| Formula | Space group | Theory | Remark | Result |
|---|---|---|---|---|
| Cd3Hg2S4Se | R3m, No. 160 | Stillinger-Weber (force field) | - | unit-cell volume (hexagonal axes) 765.2 Å³; number of formula units Z 3 |
| CoFe3B4 | Pm, No. 6 | DFT-PBE | - | unit-cell volume (8 atoms) 63.31 Å³ |
| CaSn2Se3 | C2/m, No. 12 | r2SCAN+rVV10 | - | unit-cell volume 321.3 Å³; number of atoms in the cell 12 |
| sodium tetraiodoindate | I-4, No. 82 | DFT-PBEsol | doubtful: it relaxed to a cell whose proportions differ from the given one's by over 8% | unit-cell volume (Z = 2) 566.0 Å³; volume per atom 47.17 Å³ |
| Ga2PAs | P3m1, No. 156 | vdW-DF3-opt1 | - | unit-cell volume 257.2 Å³; number of formula units Z 3 |
| LaAuSe2 | Pnnm, No. 58 | SevenNet-l3i5 (machine-learned potential) | - | unit-cell volume 237.0 Å³; number of formula units Z 2 |
| PtRu2GaAl2 | Cmmm | DFT-PBE | - | unit-cell volume 167.2 Å³; number of formula units Z 2 |
| Sr2CuO2Br | R-3m | PET-OMAD-S (machine-learned potential) | - | unit-cell volume (hexagonal axes, 18 atoms) 390.4 Å³ |
| CoNi3B4 | Pm, No. 6 | optPBE-vdW | - | unit-cell volume (Z = 1) 65.10 Å³; volume per atom 8.137 Å³ |
| MgZrPdCu | F-43m, No. 216 | DFT-r2SCAN | - | unit-cell volume (Z = 4) 268.1 Å³ |
| C8H8O4F2 | P-1, No. 2 | r2SCAN+rVV10 | - | unit-cell volume 196.2 Å³; number of atoms in the cell 22 |
| heptascandium decachloride | Cm, No. 8 | DFT-r2SCAN | - | unit-cell volume 840.5 Å³; number of atoms in the cell 34; volume per atom 24.72 Å³ |
| BiSb3Te6 | R3m | r2SCAN+D4 | - | unit-cell volume (hexagonal axes) 1012 Å³; number of formula units Z 3 |
| MgTaNi2 | Fm-3m, No. 225 | DFT-PBEsol | - | unit-cell volume (16 atoms) 218.1 Å³; volume per atom 13.63 Å³ |
| silver gallium telluride | R3m, No. 160 | DFT-r2SCAN | - | unit-cell volume (hexagonal axes, Z = 3) 375.2 Å³ |
| Ca2Ir7Al12 | P-6, No. 174 | DFT-r2SCAN | - | unit-cell volume 341.7 Å³; number of formula units Z 1 |